Calculated properties

r2SCAN predicts that YSc3Rh (space group Pmmn) has a stiffness coefficient c11 of 106 GPa, a stiffness coefficient c12 of 32.1 GPa, a stiffness coefficient c13 of 47.6 GPa, a stiffness coefficient c22 of 90.6 GPa, a stiffness coefficient c23 of 51.2 GPa and a stiffness coefficient c33 of 93.1 GPa. r2SCAN + SOC predicts that C12H8B2Br2O2 (space group P21/c) has a spin splitting ΔEVB of 0.00 meV, a k-linear spin-splitting coefficient of the valence band of 0.00 eV Å, a conduction-electron spin splitting of 0.00 meV and a conduction-band spin-splitting coefficient α of 0.00 eV Å. r2SCAN+rVV10 shifted to the HSE06 gap predicts that Tl3SbS4 (space group No. 2) has a static index of refraction (electronic only) of 2.75, an optical permittivity ε_opt of 7.56, a RI at 589 nm of 3.10, a static electronic birefringence of 0.061, a 589 nm birefringence of 0.151 and a direct optical absorption onset E_onset at 1 μm⁻¹ of 2.28 eV. HSE06+D3(BJ) predicts that C10H20MgO12 (space group No. 2) (P = 0.5 GPa) has a calculated min. direct gap of 4.236 eV. r2SCAN+rVV10 gives PbTm4Po4 (space group No. 12) a N(EF) with SOC of 0.13 per eV per atom. r2SCAN gives Cu3P11 (space group No. 8) an electron DOS effective mass of 2.1 m0, an effective DOS Nc (T = 300 K) of 7.8e+19 per cm³, an E_CB2 − E_CB1 of 0.24 eV, a hole eff. mass of 0.49 m0, a valence band DOS mass of 0.75 m0 and a NV (300 K) of 1.6e+19 per cm³. r2SCAN gives Rh2TaSn (space group I4/mmm) a magnitude of ms(Rh) with SOC of 0.15 μ_B and a net spin magnetisation including spin-orbit coupling of 0.43 μB per formula unit. r2SCAN gives CoGdSi3 (space group No. 107) a small-sphere absorption in water over the 400–700 nm range of 12 μm²/μm³ and a small-sphere absorption in water over the 700–1350 nm range of 3.9 μm²/μm³. When SiC (2H, P63mc) is measured, the band gap is 3.33 eV (indirect). GFN1-xTB (tight binding) gives SiC (silicon carbide) (space group No. 12) a calculated band gap Eg of 0.77 eV. PET-OMAD-S+D3(BJ) (machine-learned potential) predicts that Al4SbN3 (space group No. 4) has a lowest zone-centre optic mode frequency (negative when imaginary) of 111.8 1/cm. r2SCAN gives Y4La3 (space group No. 139) a shear modulus G of 22.7 GPa, a modulus of elasticity of 55.0 GPa, a negative ratio of transverse to axial strain of 0.21, a theoretical density of 5.13 g/cm3, an incompressibility K of 31.8 GPa and an elastic anisotropy (universal index) of 1.0. r2SCAN predicts that Zn5Cu6Si (space group No. 65) has a number of 3d electrons per copper atom in filled states of 9.8, a centroid of the occupied Cu 3d PDOS (EF = 0) of -3.77 eV, a number of 3d electrons per zinc atom in filled states of 10, a centroid of the occupied Zn 3d PDOS (EF = 0) of -7.96 eV, a number of 3p electrons per silicon atom in filled states of 3.7 and a centroid of the occupied Si 3p PDOS (EF = 0) of -4.63 eV. r2SCAN+rVV10 predicts that I4/mcm SrS2(112) on C2/m Al2O3(100) has an ideal work of separation (W_sep) of 0.950 J/m², a smallest cross-interface atomic separation of 2.38 angstrom and an interface dipole (ID) of -0.494 eV. r2SCAN+rVV10 shifted to the HSE06 gap predicts that WSeS (tungsten sulfoselenide) (space group No. 164) has a calculated offset of the absorption onset above the band gap of 0.72 eV, a direct optical absorption onset E_onset at 10 μm⁻¹ of 2.28 eV, a 589 nm absorption coefficient due to k-conserving transitions of 0.00 per μm and an ideal solar conversion efficiency of a 0.5 micron thick PV cell without phonon-assisted absorption of 11.9 %. r2SCAN predicts that ZnIr5Mg6 (space group No. 65) has a g(EF) of 0.39 per eV per atom. r2SCAN gives Pt2RhYGe2 (space group No. 164) a g(EF) of 0.40 per eV per atom. r2SCAN predicts that La2Pd3Ga2 (space group Cmcm) has a stiffness coefficient c44 of 13.8 GPa, a stiffness coefficient c55 of 49.7 GPa and a stiffness coefficient c66 of 2.2 GPa. r2SCAN predicts that InP4N7 (space group Pmn21) (at 600 K) has a wavenumber below which vibrational modes carry 50% of the heat current of 249 1/cm and a wavenumber below which vibrational modes carry 90% of the heat current of 524 1/cm. r2SCAN+rVV10 gives C8H7NO6 (space group No. 11) a number of 2p electrons per carbon atom in filled states of 2.4, a DOS-weighted average of E − E_VBM over occupied C 2p states of -5.39 eV, a number of 1s electrons per hydrogen atom in filled states of 0.6, a DOS-weighted average of E − E_VBM over occupied H 1s states of -6.67 eV, a number of 2p electrons per oxygen atom in filled states of 4.7 and a DOS-weighted average of E − E_VBM over occupied O 2p states of -3.46 eV. r2SCAN with HSE06 band edges gives Zn-site Mg in ZnCN2 (zinc cyanamide) (space group No. 122) (remark: further charges may be stable) a zero-phonon line for electron capture in charge state +1 of 4.68 eV, a relaxation energy for electron capture in charge state +1 of 1.47 eV, an average phonon energy for electron capture in charge state +1 of 33 meV, a lower limit of the Huang-Rhys parameter for electron capture at q = +1 of 44.8, a classical energy barrier to non-radiative electron capture by the defect in charge state +1 of 1.76 eV and an emission peak energy for radiative electron capture in charge state +1 of 3.21 eV. LDA predicts that BiCdS2I (space group No. 12) has an effective mass of electrons of 0.26 m0. r2SCAN predicts that LaYbS3 (space group Cmcm) has a K/μ of 2.26, a longitudinal elastic wave velocity (vl) of 4.53 km s⁻¹, a transverse acoustic velocity of 2.39 km s⁻¹, an average elastic wave velocity vm of 2.67 km s⁻¹, a Debye temperature TD of 276 K and a theoretical minimum κL of 0.62 W/m-K. r2SCAN+rVV10 gives HgBaNa2Sb2 (space group No. 26) a theoretical density of 5.64 g/cm3, an energy above the convex hull of competing phases of -10 meV/atom and a cohesive energy of the solid of 2.52 eV per atom. HSE06 predicts that H at an interstitial site in amorphous Sr0.2Ti0.2O0.6 (remark: this method failed its lab check; a learned potential made the glass) has a standard deviation of the (+1/-1) charge transition level above the VBM across sites of 0.15 eV.